Simulation summary

r2SCAN gives LiCu5Al6Te12 [C2] a magnetic moment per formula unit of 0.00 μB.
HSEsol predicts that CaAl2Se4 [Cccm] has a magnetic moment per formula unit of 0.00 μB.
HSEsol gives K2PtS2 [Immm] a magnetic moment per formula unit of 0.00 μB.
r2SCAN gives gold indium tin oxide (AuIn15Sn16O56) [R-3m, rhombohedral] a magnetic moment per formula unit of 0.00 μB.
r²SCAN+rVV10 predicts that Ga8SbAs7 [F-43m] has a magnetic moment per formula unit of 0.00 μB.
r2SCAN gives GeTaO4 [Fmm2, orthorhombic] a magnetic moment per formula unit of 0.00 μB.
r2SCAN gives Cs4Cu3NiF12 [Im-3m] (remark: another spin order may be lower) a magnetic moment per formula unit of 1.0 μB.
r2SCAN gives Fe3NiAs8 [P2/m] a magnetic moment per formula unit of 0.04 μB.